DFT results

Crystal & Symmetry & Method & Enthalpy of formation [eV per atom] \\
\hline
GeTe3I2 & #164 & r²SCAN+rVV10 & -0.10 \\